According to DFT (PBE), rhombohedral AlBiO6ScY (space group R3) has a wavenumber of the lowest-lying optical phonon at the Brillouin zone centre (negative if imaginary) of 110.9 1/cm.
According to MACE-MPA-0 (machine-learned potential), tetragonal Ge2Si2TaW (space group P4mm) has a wavenumber of the lowest-lying optical phonon at the Brillouin zone centre (negative if imaginary) of 93.17 1/cm.
According to DFT-LDA, wurtzite zinc monosulfide (+2.25% biaxial strain in (0001), no Poisson relaxation) has a wavenumber of the lowest-lying optical phonon at the Brillouin zone centre (negative if imaginary) of 70.80 1/cm.
At the PET-MAD-S 1.6 (machine-learned potential) level, NbRuPtIr (space group P4mm) shows a wavenumber of the lowest-lying optical phonon at the Brillouin zone centre (negative if imaginary) of 68.89 1/cm.
At the DFT-LDA level, rock-salt LaTe (space group Fm-3m) (-4.5% biaxial strain in the (111) plane) shows a wavenumber of the lowest-lying optical phonon at the Brillouin zone centre (negative if imaginary) of 160.5 1/cm.
At the GFN1-xTB (tight binding) level, wurtzite boron monophosphide shows a wavenumber of the lowest-lying optical phonon at the Brillouin zone centre (negative if imaginary) of 191.7 1/cm.
At the r2SCAN meta-GGA level, tetragonal CuInPt2 (space group P4/mmm) shows a wavenumber of the lowest-lying optical phonon at the Brillouin zone centre (negative if imaginary) of 96.44 1/cm.
At the r2SCAN meta-GGA level, antifluorite dimagnesium stannide (space group Fm-3m) (under biaxial strain of -1.5% in the (001) plane) shows a wavenumber of the lowest-lying optical phonon at the Brillouin zone centre (negative if imaginary) of 200.5 1/cm.
According to PET-MAD-S 1.6 (machine-learned potential), cubic Nb2Ta (space group Fd-3m) (with the lattice vectors of TaV2) has a wavenumber of the lowest-lying optical phonon at the Brillouin zone centre (negative if imaginary) of 164.7 1/cm.
At the r2SCAN meta-GGA level, trigonal HfN3Zr2 (space group P-3m1) shows a wavenumber of the lowest-lying optical phonon at the Brillouin zone centre (negative if imaginary) of 119.5 1/cm.
According to GFN1-xTB (tight binding), α-Ti (space group P63/mmc) has a wavenumber of the lowest-lying optical phonon at the Brillouin zone centre (negative if imaginary) of 152.2 1/cm.
According to DFT (PBEsol), trigonal CN2Nb2Ta (space group P3m1) has a wavenumber of the lowest-lying optical phonon at the Brillouin zone centre (negative if imaginary) of 135.7 1/cm, a phonon-limited in-plane resistivity ρ_ab at 300 K of 14.15 μΩ-cm, a phonon contribution to the c-axis resistivity at 300 K of 61.85 μΩ-cm, a λ_ep of 0.268 and an electronic mean free path at T = 300 K of 7.911 nm.